Computed values

r2SCAN+rVV10 run on orthorhombic Ga2RaSe4 in #66 finished: number of 4s electrons per gallium atom in filled states = 1.0, mean energy of the filled gallium 4s states measured from the valence band edge = -6.50 eV, number of 4p electrons per gallium atom in filled states = 1.7, number of 4p electrons per selenium atom in filled states = 4.7, mean energy of the filled selenium 4p states measured from the valence band edge = -1.66 eV
DFT-r2SCAN run on LiScNiGe in F-43m finished: number of 4p electrons per germanium atom in filled states = 3.6, mean energy of the filled germanium 4p states measured from the valence band edge = -3.07 eV
DFT-r2SCAN run on cubic AlBeFeV in #216 finished: number of 3d electrons per vanadium atom in filled states = 4.0, mean energy of the filled vanadium 3d states measured from the valence band edge = -1.97 eV, number of 3d electrons per iron atom in filled states = 7.0, mean energy of the filled iron 3d states measured from the valence band edge = -1.84 eV, number of 3p electrons per aluminum atom in filled states = 2.3, mean energy of the filled aluminum 3p states measured from the valence band edge = -3.73 eV
DFT-r2SCAN run on monoclinic Ca8Ir2Pd in #8 finished: number of 5d electrons per iridium atom in filled states = 8.9, mean energy of the filled iridium 5d states measured from the Fermi level = -1.90 eV, number of 4d electrons per palladium atom in filled states = 9.7, mean energy of the filled palladium 4d states measured from the Fermi level = -2.70 eV